bcc Nb was studied in PBEsol, where its bulk modulus equals 181 GPa. In experiments on Nb (Im-3m), the bulk modulus is 170 GPa (bcc). CoO₆Ta₂ (space group Fddd, no. 70) was studied in r2SCAN+U, where its bulk modulus equals 185 GPa. Within r2SCAN+rVV10, CuS₂Y (space group P2₁2₁2₁, no. 19) is found to have a bulk modulus of 83 GPa. BiF₆NaRb₂ (space group Fm3̄m, no. 225) was studied in PBE, where its bulk modulus equals 31 GPa. Within PBEsol, AlGaP₂ (space group P4̄m2, no. 115) is found to have a bulk modulus of 86 GPa. CaAuSb (space group P63mc) was studied in r2SCAN+rVV10, where its bulk modulus equals 54 GPa. Within r2SCAN+rVV10, Au₃K₂RbSb₂ (space group R3̄m, no. 166) is found to have a bulk modulus of 25 GPa. Within PBEsol, WVGeSi3 (space group P4mm) is found to have a bulk modulus of 196 GPa.